Computed values

formula; method; remark; result; observed
PbS(110) (Fm-3m) grown on ZrO2(110) (Pca21); r2SCAN+rVV10 with HSE06 band edges; -; valence band offset (PbS relative to ZrO2) 2.87 eV; -
Sr2GeSe4(100) (Ama2) grown on GaN(110) (F-43m); r2SCAN+rVV10 with HSE06 band edges; -; "valence band offset (Sr2GeSe4 relative to GaN) 0.378 eV; conduction band offset (Sr2GeSe4 relative to GaN) 0.00719 eV"; -
ZnGeAs2(110) (I-42d) grown on Se(10-10) (P3121); r2SCAN+rVV10 with HSE06 band edges; -; "valence band offset (ZnGeAs2 relative to Se) 0.44 eV; conduction band offset (ZnGeAs2 relative to Se) -0.12 eV"; -
AlInP2(100) (P-4m2) [zincblende (110)] grown on InGaO3(11-20) (P63/mmc); r2SCAN+rVV10 with HSE06 band edges; -; "valence band offset (AlInP2 relative to InGaO3) 2.74 eV; conduction band offset (AlInP2 relative to InGaO3) 1.63 eV"; -
GaAs(110) (F-43m) grown on HfO2(110) (Pca21); r2SCAN+rVV10 with HSE06 band edges; -; "valence band offset (GaAs relative to HfO2) 3.74 eV; conduction band offset (GaAs relative to HfO2) -0.99 eV"; "the interface of GaAs with HfO2: valence band offset = 2.59 eV (GaAs's edge is the higher, film, HR-XPS core-level); the interface of HfO2 with GaAs: conduction band offset = 1.9 eV (in size)"
AlGaAs2(100) (P-4m2) [zincblende (110)] grown on MgB7(010) (Imma); r2SCAN+rVV10 with HSE06 band edges; -; "valence band offset (AlGaAs2 relative to MgB7) -0.38 eV; conduction band offset (AlGaAs2 relative to MgB7) -0.78 eV"; -
GeO2(10-11) (P3121) grown on HfO2(100) (P42/nmc); r2SCAN+rVV10 with HSE06 band edges; -; "valence band offset (GeO2 relative to HfO2) -0.90 eV; conduction band offset (GeO2 relative to HfO2) -1.77 eV"; -
Ag2BaSnS4(001) (I222) grown on Y2Ti2O7(100) (Fd-3m); r2SCAN+rVV10 with HSE06 band edges; -; "valence band offset (Ag2BaSnS4 relative to Y2Ti2O7) 2.42 eV; conduction band offset (Ag2BaSnS4 relative to Y2Ti2O7) -0.758 eV"; -
ZnGa2O4(110) (Fd-3m) grown on ZnTe(110) (F-43m); r2SCAN+rVV10 with HSE06 band edges; -; "valence band offset (ZnGa2O4 relative to ZnTe) -3.15 eV; conduction band offset (ZnGa2O4 relative to ZnTe) -0.764 eV"; -
BaZnOS(010) (Cmcm) grown on ZnS(10-10) (P63mc) [4H polytype]; r2SCAN+rVV10 with HSE06 band edges; -; "valence band offset (BaZnOS relative to ZnS) -0.423 eV; conduction band offset (BaZnOS relative to ZnS) -0.486 eV"; -
R-3m RbLuS2(0001) on P63/mmc GaS(0001); r2SCAN+rVV10 with HSE06 band edges; -; "valence band offset (RbLuS2 relative to GaS) 1.84 eV; conduction band offset (RbLuS2 relative to GaS) 2.79 eV"; -
InPS4(100) (I-4) grown on SrMnO3(111) (Pm-3m); r2SCAN+rVV10 with HSE06 band edges; -; "valence band offset (InPS4 relative to SrMnO3) 1.23 eV; conduction band offset (InPS4 relative to SrMnO3) 2.74 eV"; -
Ba2NF(0001) (R-3m) grown on Ta3N5(001) (Cmcm); r2SCAN+rVV10 with HSE06 band edges; -; "valence band offset (Ba2NF relative to Ta3N5) 1.17 eV; conduction band offset (Ba2NF relative to Ta3N5) 0.773 eV"; -
P-3m1 Pr2O3(0001) on C2/c LaNbO4(22-1); r2SCAN+rVV10 with HSE06 band edges; 4f levels left out; "valence band offset (Pr2O3 relative to LaNbO4) 0.588 eV; conduction band offset (Pr2O3 relative to LaNbO4) 0.523 eV"; -
F-43m SiGe(110) on P21/c Sr2B2O5(001); r2SCAN+rVV10 with HSE06 band edges; -; "valence band offset (SiGe relative to Sr2B2O5) 5.22 eV; conduction band offset (SiGe relative to Sr2B2O5) 0.06 eV"; -
K2S(110) (Fm-3m) grown on CaCN2(01-12) (R-3m); r2SCAN+rVV10 with HSE06 band edges; -; "valence band offset (K2S relative to CaCN2) 0.15 eV; conduction band offset (K2S relative to CaCN2) -1.35 eV"; -
LiZnN(110) (F-43m) grown on AlAs(110) (F-43m); r2SCAN+rVV10 with HSE06 band edges; -; "valence band offset (LiZnN relative to AlAs) -0.28 eV; conduction band offset (LiZnN relative to AlAs) -0.36 eV"; -
SrGd2O4(001) (Pnma) grown on ZrO2(100) (P42/nmc); r2SCAN+rVV10 with HSE06 band edges; 4f levels left out; "valence band offset (SrGd2O4 relative to ZrO2) 1.31 eV; conduction band offset (SrGd2O4 relative to ZrO2) 0.71 eV"; -
K3OI(100) (Pm-3m) grown on KF(100) (Fm-3m); r2SCAN+rVV10 with HSE06 band edges; -; "valence band offset (K3OI relative to KF) 5.13 eV; conduction band offset (K3OI relative to KF) -0.914 eV"; -
Cu2HgGeS4(001) (I-42m) grown on PtP2(100) (Pa-3); r2SCAN+rVV10 with HSE06 band edges; -; "valence band offset (Cu2HgGeS4 relative to PtP2) 0.347 eV; conduction band offset (Cu2HgGeS4 relative to PtP2) -0.327 eV"; -
CsF(110) (Fm-3m) grown on ZnSnAs2(110) (I-42d), coincidence cell 2; r2SCAN+rVV10 with HSE06 band edges; -; "valence band offset (CsF relative to ZnSnAs2) -4.28 eV; conduction band offset (CsF relative to ZnSnAs2) 2.42 eV"; -
InGaO3(11-20) (P63/mmc) grown on Ge(110) (Fd-3m); r2SCAN+rVV10 with HSE06 band edges; -; "valence band offset (InGaO3 relative to Ge) -3.32 eV; conduction band offset (InGaO3 relative to Ge) -0.693 eV"; -
Si(110) (Fd-3m) grown on AgAlS2(110) (I-42d); r2SCAN+rVV10 with dielectric-dependent hybrid r2SCAN band edges; this method missed its lab check; "valence band offset (Si relative to AgAlS2) 2.05 eV; conduction band offset (Si relative to AgAlS2) -0.64 eV"; -
Fm-3m Na2O(111) on F-43m BAs(111)B, fit 2; r2SCAN+rVV10 with HSE06 band edges; -; "valence band offset (Na2O relative to BAs) -3.45 eV; conduction band offset (Na2O relative to BAs) -1.62 eV"; -
AlAs(110) (F-43m) grown on AlInN2(100) (Pmc21) [wurtzite (11-20)]; r2SCAN+rVV10 with HSE06 band edges; -; "valence band offset (AlAs relative to AlInN2) 0.69 eV; conduction band offset (AlAs relative to AlInN2) 0.15 eV"; -
CdGeAs2(110) (I-42d) grown on AlInP2(100) (P-4m2) [zincblende (110)], coincidence cell 3; r2SCAN+rVV10 with HSE06 band edges; this method missed its lab check; "valence band offset (CdGeAs2 relative to AlInP2) 0.77 eV; conduction band offset (CdGeAs2 relative to AlInP2) -0.96 eV"; -
Fm-3m Rb2S(111) on Fm-3m Li2O(111); r2SCAN+rVV10 with HSE06 band edges; -; "valence band offset (Rb2S relative to Li2O) 0.60 eV; conduction band offset (Rb2S relative to Li2O) -3.11 eV"; -
Fd-3m MgRh2O4(100) on Pca21 PtGeSe(010); r2SCAN+rVV10 with HSE06 band edges; -; "valence band offset (MgRh2O4 relative to PtGeSe) -0.791 eV; conduction band offset (MgRh2O4 relative to PtGeSe) 1.43 eV"; -
Cmme Pb2OClF(010) on P-4m2 InGaAs2(001) [zincblende (100)]; r2SCAN+rVV10 with HSE06 band edges; -; "valence band offset (Pb2OClF relative to InGaAs2) -2.64 eV; conduction band offset (Pb2OClF relative to InGaAs2) 0.14 eV"; -
R-3m Th3N4(0001) on R-3m MgCN2(01-12); r2SCAN+rVV10 with HSE06 band edges; -; "valence band offset (Th3N4 relative to MgCN2) 1.37 eV; conduction band offset (Th3N4 relative to MgCN2) -1.42 eV"; -
ScAl3C3(10-10) (P63/mmc) grown on MoS2(0001) (R3m); r2SCAN+rVV10 with HSE06 band edges; -; "valence band offset (ScAl3C3 relative to MoS2) 1.13 eV; conduction band offset (ScAl3C3 relative to MoS2) 0.451 eV"; -
Si(110) (Fd-3m) grown on Cu2GeS3(010) (Cc); r2SCAN+rVV10 with HSE06 band edges; -; "valence band offset (Si relative to Cu2GeS3) 0.249 eV; conduction band offset (Si relative to Cu2GeS3) 0.135 eV"; -